Computed values

Calculations on IrO2(110) (P42/mnm) covered by ZrN(100) (Fm-3m) with r2SCAN+rVV10 yield a work of separation of 4.34 J/m², a shortest distance across of 2.11 Å and a contact potential of -3.93 eV.
Calculations on Ta3N5(110) (Cmcm) covered by InGa3N4(010) (Cm) [wurtzite (11-20)] with r2SCAN+rVV10 yield a work of separation of 1.74 J/m², a shortest distance across of 1.92 Å and an interface dipole of -0.45 eV.
Calculations on MoS2(0001) (P63/mmc) covered by KAuO2(001) (Pmmm) with r2SCAN+rVV10 yield a work of separation of 0.267 J/m², a shortest distance across of 3.19 Å and an interface dipole of -2.41 eV.
With r2SCAN+rVV10, we obtain for Pt(111) bonded to Nb2O5(100) (remark: this method failed a lab check: a work of adhesion's change between two substrates) a work of separation of 0.87 J/m², a work of adhesion (at most twice the metal's surface energy) of 0.87 J/m² and a contact angle of 126 degrees.
With r2SCAN+rVV10, we obtain for BaTiO3(110) (P4mm) covered by Ga2Se3(010) (Cc) a work of separation of 1.01 J/m², a shortest distance across of 1.88 Å and an interface dipole of 1.55 eV.
With r2SCAN+rVV10, we obtain for As2Te3(001) (C2/m) covered by BiOCl(001) (P4/nmm), lattice match 2 a work of separation of 0.251 J/m², a shortest distance across of 3.34 Å and an interface dipole of 0.0797 eV.
With r2SCAN+rVV10, we obtain for Fm-3m Al(100) on Fm-3m LuS(100) a work of separation of 1.51 J/m², a shortest distance across of 2.95 Å and a contact potential of 1.99 eV.
With r2SCAN+rVV10, we obtain for BiO2(111) (C2/c) covered by Au(111) (Fm-3m), lattice match 2 (remark: this method failed a lab check: work of separation) a work of separation of 1.23 J/m².
Calculations on K2O(110) (Fm-3m) covered by InAs(110) (F-43m) with r2SCAN+rVV10 yield a work of separation of 1.24 J/m², a shortest distance across of 2.13 Å and an interface dipole of 3.65 eV.
With r2SCAN+rVV10, we obtain for P63/mmc Mg(10-10) on Pm-3n Nb3Te(100) a work of separation of 2.30 J/m², a shortest distance across of 2.78 Å and a contact potential of -0.219 eV.
Calculations on Cs2O(0001) (R-3m) covered by InAs(111)A (F-43m) with r2SCAN+rVV10 yield a work of separation of 0.40 J/m², a shortest distance across of 3.99 Å and an interface dipole of 1.66 eV.
Calculations on Fm-3m Rh2P(111) on Pnma YF3(101) with r2SCAN+rVV10 (remark: this method failed a lab check: work of separation) yield a work of separation of 0.48 J/m².
With r2SCAN+rVV10, we obtain for CuGaS2(101) (I-42d) covered by Ba2TiO4(001) (P21/c), lattice match 2 a work of separation of 0.882 J/m², a shortest distance across of 1.83 Å and an interface dipole of -2.83 eV.
With r2SCAN+rVV10, we obtain for Fm-3m Ag(111) on I4/m Ba2CaWO6(101), fit 3 (remark: this method failed a lab check: work of separation) a work of separation of 0.642 J/m².
With r2SCAN+rVV10, we obtain for Cmcm CaSO4(010) on Ia-3 Sc2O3(100) a work of separation of 1.02 J/m², a shortest distance across of 2.08 Å and an interface dipole of -0.202 eV.
With r2SCAN+rVV10, we obtain for Ir(001) bonded to NaCl(110) (remark: this method failed a lab check: a work of adhesion's change between two substrates) a work of separation of 0.84 J/m², a work of adhesion (at most twice the metal's surface energy) of 0.84 J/m² and a contact angle of 140 degrees.
With r2SCAN+rVV10, we obtain for YH2(111) (Fm-3m) covered by YNi2(111) (Fd-3m) a work of separation of 1.83 J/m², a shortest distance across of 1.60 Å and a contact potential of 0.86 eV.
With r2SCAN+rVV10, we obtain for PtSb(10-10) (P63/mmc) covered by Na(100) (Im-3m) a work of separation of 1.28 J/m², a shortest distance across of 2.93 Å and a contact potential of -1.97 eV.
Calculations on ZrSe3(001) (P21/m) covered by ZnGeP2(110) (I-42d) with r2SCAN+rVV10 yield a work of separation of 0.33 J/m², a shortest distance across of 3.09 Å and an interface dipole of 0.36 eV.
Calculations on Ba2CaWO6(110) (I4/m) covered by Te(10-10) (P3121) with r2SCAN+rVV10 yield a work of separation of 0.61 J/m², a shortest distance across of 2.14 Å and an interface dipole of 2.32 eV.
Calculations on BaTiO3(100) (Amm2) covered by Cu2ZnSnSe4(100) (I-4) with r2SCAN+rVV10 yield a work of separation of 0.36 J/m², a shortest distance across of 2.81 Å and an interface dipole of -0.85 eV.
Calculations on Au(111) bonded to BiOCl(001) with r2SCAN+rVV10 (remark: this method failed a lab check: a work of adhesion's change between two substrates) yield a work of separation of 0.400 J/m², a work of adhesion (at most twice the metal's surface energy) of 0.399 J/m² and a contact angle of 132 degrees.
Calculations on B4C(010) (Cm) covered by NbRu(110) (P4/mmm) with r2SCAN+rVV10 (remark: this method failed a lab check: work of separation) yield a work of separation of 4.78 J/m².
With r2SCAN+rVV10, we obtain for PtGe2(101) (Pnnm) covered by Pt5Se4(001) (P21/c) a work of separation of 1.38 J/m², a shortest distance across of 2.49 Å and a contact potential of 0.56 eV.
With r2SCAN+rVV10, we obtain for Cu(111) bonded to KBr(001) (remark: this method failed a lab check: a work of adhesion's change between two substrates) a work of separation of 0.44 J/m², a work of adhesion (at most twice the metal's surface energy) of 0.44 J/m² and a contact angle of 140 degrees.
With r2SCAN+rVV10, we obtain for Bi2Se3(0001) (R-3m) covered by RbErS2(0001) (R-3m) a work of separation of 0.30 J/m², a shortest distance across of 3.66 Å and an interface dipole of -2.58 eV.
With r2SCAN+rVV10, we obtain for P21 Te2O5(001) on P42/mnm MgF2(101) a work of separation of 0.965 J/m², a shortest distance across of 2.00 Å and an interface dipole of -0.0322 eV.
Calculations on P63/mmc MgMoN2(0001) on Cmcm Ta3N5(001) with r2SCAN+rVV10 yield a work of separation of 3.10 J/m², a shortest distance across of 1.97 Å and an interface dipole of -0.240 eV.
With r2SCAN+rVV10, we obtain for Fm-3m Ir(110) on Pmc21 AlInN2(100) [wurtzite (11-20)] (remark: this method failed a lab check: work of separation) a work of separation of 2.98 J/m².
With r2SCAN+rVV10, we obtain for Y3Ge4(001) (Cmcm) covered by ThNi2(10-11) (P6/mmm) a work of separation of 2.86 J/m², a shortest distance across of 2.45 Å and a contact potential of 0.51 eV.
Calculations on HfMo2(111) (Fd-3m) covered by MgB2(0001) (P6/mmm) with r2SCAN+rVV10 yield a work of separation of 7.83 J/m², a shortest distance across of 2.38 Å and a contact potential of 2.26 eV.
Calculations on Fdd2 Y3Ge5(011) on P-4m2 AlGaAs2(001) [zincblende (100)] with r2SCAN+rVV10 (remark: this method failed a lab check: work of separation) yield a work of separation of 1.43 J/m².